Calculations on FeAuF6 [R-3, #148] with GGA-PBEsol yield a largest atomic spin magnetic moment of 3.478 μ_B. With r2SCAN+rVV10, we obtain for P42/mnm V8N(110) on Im-3 CoSb3(110) a shortest interatomic distance across the interface of 2.27 Å. Calculations on La2AgZn6 [Fm-3m, #225] with r²SCAN yield an imaginary part of the interband dielectric function at 0.5 eV of 78, an imaginary part of the interband dielectric function at 0.75 eV of 53, an imaginary part of the interband dielectric function at 1 eV of 46, an imaginary part of the interband dielectric function at 1.25 eV of 36, an imaginary part of the interband dielectric function at 1.5 eV of 27 and an imaginary part of the interband dielectric function at 2 eV of 18. With r2SCAN with HSE06 band edges, we obtain for Co on InAlAs2(110) (remark: this method failed a lab check: a barrier's change between two contacts on one III–V crystal; this method failed a lab check: a barrier's change between two nitrides or other such compounds on Si or Ge) a φ_Bn of 0.53 eV and a φ_Bp of 0.83 eV.